{"compound": "Ni4MnO5", "space_group": "P63/mmc", "method": "r2SCAN+U", "density [g/cm³]": 6.47, "energy above competing phases [meV/atom]": 35}
{"compound": "monoclinic MnCrO3(OH)", "space_group": "Cc", "method": "r2SCAN+U", "density [g/cm³]": 4.80}